First-principles data

Ir3Si (P4/mbm) by r²SCAN => density 18.34 g/cm^3, energy relative to competing phases 40 meV/atom, cohesive energy of the solid 6.90 eV atom⁻¹, DOS(EF) 0.31 per eV per atom [measured: Ir3Si (SeTl type, I4/mcm): density = 18.52 g/cm³]
Ba4 O8 Sn1 Ti1 (Cmmm) by r²SCAN => density 6.32 g/cm^3, energy relative to competing phases 8 meV/atom, cohesive energy of the solid 5.71 eV atom⁻¹
Cd1 Cl1 O2 Sb1 (P2₁/m) by r²SCAN => density 5.52 g/cm^3, energy relative to competing phases -42 meV/atom, cohesive energy of the solid 3.54 eV atom⁻¹
ZrPdZn (Pnma) by r²SCAN => density 8.39 g/cm^3, energy relative to competing phases 27 meV/atom, cohesive energy of the solid 4.31 eV atom⁻¹, DOS(EF) 0.61 per eV per atom
Co1 Ti3 (P4/mmm) by GGA-PBEsol => density 5.836 g/cm^3, mean nearest-neighbor separation 2.607 angstrom, unit-cell edge length a 2.953 angstrom, lattice constant c 6.610 angstrom, mean radius of the first coordination shell around the titanium site 2.796 angstrom
LaMg3Sb3 (P63/mmc) by r2SCAN+rVV10 => density 4.44 g/cm^3, energy relative to competing phases 18 meV/atom, cohesive energy of the solid 3.35 eV atom⁻¹
Cl1 N1 Sr2 (R-3m) by GGA-PBE => density 3.97 g/cm^3, energy relative to competing phases -154 meV/atom, cohesive energy of the solid 3.92 eV atom⁻¹
Hg1 O8 Pt1 V2 (C2/m) by r²SCAN => density 6.32 g/cm^3, energy relative to competing phases 8 meV/atom, cohesive energy of the solid 4.87 eV atom⁻¹